First-principles data

MgTe (Fm-3m) by GGA-PBE -> volume of the conventional unit cell 220.1 Å³, number of formula units Z 4, volume per atom 27.51 Å³
ZnVO(SeO3)2 (P21/c, monoclinic) by r2SCAN+U -> cell volume V 620.8 Å³, number of formula units Z 4
Se (selenium) (R-3m, rhombohedral) by MACE-MPA-0+D3(BJ) (machine-learned potential) -> conventional cell volume (hexagonal axes, 6 atoms) 147.5 Å³
Ir-Co-Ni compound IrCo2Ni2 (P4/n, tetragonal) by GGA-PBEsol -> unit cell volume 222.3 Å³, number of formula units Z 4
Ba4Co2Sc2O11 (barium cobalt scandium oxide) (R-3m, rhombohedral) by r2SCAN+U -> unit-cell volume (hexagonal axes, Z = 3) 863.6 Å³
V5S4 (I4/m) by GGA-PBEsol -> cell volume 244.3 Å³, number of atoms in the cell 18, volume per atom 13.57 Å³
B1 cadmium selenide by PBE+D3 -> unit-cell volume (Z = 4) 182.0 Å³
antifluorite lithium selenide by GGA-PBE -> cell volume V 216.8 Å³, number of atoms in the cell 12
CsCl-type magnesium oxide by r²SCAN -> unit cell volume 17.92 Å³, number of atoms in the cell 2
SrIn2I8 (C2/m) by r2SCAN+rVV10 -> unit cell volume 991.8 Å³, number of formula units Z 2
KInTe2 (potassium indium telluride) (I4/mcm, tetragonal) by r²SCAN -> volume of the unit cell 667.5 Å³, number of atoms in the cell 16
Ag8Ge (silver germanide) (I4/mmm, tetragonal) by r2SCAN+rVV10 -> unit cell volume 305.5 Å³, number of formula units Z 2